Calculated properties

Crystal & Space group & Functional & Result \\
\hline
Nb$_3$Ru$_4$Zn intermetallic & #139 & r2SCAN & optical reflectivity R at 450 nm 58 %; optical reflectivity R at 550 nm 60 %; optical reflectivity R at 633 nm 59 %; optical reflectivity R at 650 nm 59 % \\
Ge3SiO8 & P3221 & r2SCAN & thermal expansion coefficient along the a axis at 300 K 11.1 ×10⁻⁶ K⁻¹; α$_b$ (300 K) 11.1 ×10⁻⁶ K⁻¹; α$_c$(300 K) 0.9 ×10⁻⁶ K⁻¹ \\